Q: What does r²SCAN give for FePd3Au2 (Cmmm)?
A: The cell volume per atom is 15.5 A^3/atom.

Q: What does r2SCAN+rVV10 give for Heusler Ru2HfSn (Fm-3m)?
A: The cell volume per atom is 16.2 A^3/atom.

Task: estimate the r2SCAN+rVV10 result for C10H13ClN4O3 (P-1).
Answer: cell volume per atom 8.7 A^3/atom

Q: What does PET-OMat-S (machine-learned potential) give for Mg5CdZn4Sn2 (I4/mmm) (+1.6% biaxial strain parallel to (001))?
A: The cell volume per atom is 20.4 A^3/atom.